intermetallic BaPdBi (P63/mmc) / DFT-PBEsol / phonon-limited resistivity at 300 K along the best direction: 50.35 μΩ cm / ratio of the highest to the lowest resistivity by direction: 14.71 / phonon-limited resistivity at 77 K by Ziman's formula: 17.36 μΩ cm / rise of the phonon-limited resistivity with temperature at 300 K: 0.34 % per K / Drude lifetime of the electrons at 300 K: 4.3 fs / plasma energy in PBEsol: 3.94 eV
thorium diantimonide (P4/nmm) / DFT-PBEsol / phonon-limited resistivity at 300 K along the best direction: 15.10 μΩ cm / ratio of the highest to the lowest resistivity by direction: 2.29 / phonon-limited resistivity at 77 K by Ziman's formula: 3.64 μΩ cm / rise of the phonon-limited resistivity with temperature at 300 K: 0.35 % per K / Drude lifetime of the electrons at 300 K: 13.0 fs / plasma energy in PBEsol: 4.50 eV
intermetallic MgHf2RuRh2 (P4/mmm) / DFT-PBEsol / phonon-limited resistivity at 300 K along the best direction: 21.05 μΩ cm / ratio of the highest to the lowest resistivity by direction: 1.08 / phonon-limited resistivity at 77 K by Ziman's formula: 3.48 μΩ cm / rise of the phonon-limited resistivity with temperature at 300 K: 0.362 % per K / Drude lifetime of the electrons at 300 K: 44.6 fs / plasma energy in PBEsol: 2.23 eV
intermetallic Pt2Al3 (P-3m1) / DFT-PBEsol / phonon-limited resistivity at 300 K along the best direction: 5.23 μΩ cm / ratio of the highest to the lowest resistivity by direction: 1.77 / phonon-limited resistivity at 77 K by Ziman's formula: 0.81 μΩ cm / rise of the phonon-limited resistivity with temperature at 300 K: 0.39 % per K / Drude lifetime of the electrons at 300 K: 27.1 fs / plasma energy in PBEsol: 5.44 eV